Computed values

Mg4 Se5 Zn1 in R3m | DFT-r2SCAN | cell volume (hexagonal axes): 764.4 Å³ | number of atoms in the cell: 30